First-principles data

r2SCAN+U+rVV10 gives RuVCl₆ in P31m, no. 157 a width of the fully spin-polarized energy window below the VBM of 0.56 eV and an opposite-spin conduction band edge above the CBM of 1.50 eV.

r2SCAN+U+rVV10 gives NaCuNpBr₆ in P3̄1c, no. 163 a width of the fully spin-polarized energy window below the VBM of 0.10 eV and an opposite-spin conduction band edge above the CBM of 0.64 eV.

r2SCAN+U predicts that Ag₃PuCl₆ in R3̄, no. 148 has a width of the fully spin-polarized energy window below the VBM of 0.57 eV and an opposite-spin conduction band edge above the CBM of 1.04 eV.

r2SCAN+U+rVV10 predicts that CsRb₂CrCl₆ in P2₁/c, no. 14 has a width of the fully spin-polarized energy window below the VBM of 0.05 eV and an opposite-spin conduction band edge above the CBM of 1.33 eV.

r2SCAN+U gives CsLi₂CeCl₆ in R3̄, no. 148 a width of the fully spin-polarized energy window below the VBM of 2.25 eV and an opposite-spin conduction band edge above the CBM of 0.82 eV.

r2SCAN+rVV10 predicts that GdCl₃·6H₂O in P2/c, no. 13 has a width of the fully spin-polarized energy window below the VBM of 0.01 eV and an opposite-spin conduction band edge above the CBM of 1.01 eV.

r²SCAN predicts that Li4RhSiO6 in C2 has a width of the fully spin-polarized energy window below the VBM of 0.26 eV and an opposite-spin conduction band edge above the CBM of 2.52 eV.

r²SCAN predicts that Sr₂PaVS₆ in P2₁/c, no. 14 has a width of the fully spin-polarized energy window below the VBM of 0.87 eV and an opposite-spin conduction band edge above the CBM of 0.78 eV.

r2SCAN+U predicts that AgNiF₃ in R3̄, no. 148 has a width of the fully spin-polarized energy window below the VBM of 0.18 eV and an opposite-spin conduction band edge above the CBM of 0.09 eV.

r2SCAN+U predicts that MgTiSn(PO₄)₃ in R3c, no. 161 has a width of the fully spin-polarized energy window below the VBM of 2.68 eV and an opposite-spin conduction band edge above the CBM of 0.00 eV.

r2SCAN+U predicts that MnPtGeO6 in P-31c has a width of the fully spin-polarized energy window below the VBM of 0.18 eV and an opposite-spin conduction band edge above the CBM of 1.39 eV.

r²SCAN predicts that KNaNbF₆ in C2/c, no. 15 has a width of the fully spin-polarized energy window below the VBM of 5.52 eV and an opposite-spin conduction band edge above the CBM of 0.44 eV.

r2SCAN+U predicts that chromium niobate in I4̄m2, no. 119 has a width of the fully spin-polarized energy window below the VBM of 1.51 eV and an opposite-spin conduction band edge above the CBM of 0.02 eV.

r2SCAN+rVV10 predicts that Ag₂PuI₆ in R3, no. 146 has a width of the fully spin-polarized energy window below the VBM of 0.10 eV and an opposite-spin conduction band edge above the CBM of 1.67 eV.

r2SCAN+U gives CsCo(SeO₄)₂ in P1̄, no. 2 a width of the fully spin-polarized energy window below the VBM of 0.02 eV and an opposite-spin conduction band edge above the CBM of 2.85 eV.

r2SCAN+U gives Y8Cu7MgO20 in P1 a width of the fully spin-polarized energy window below the VBM of 0.01 eV and an opposite-spin conduction band edge above the CBM of 0.32 eV.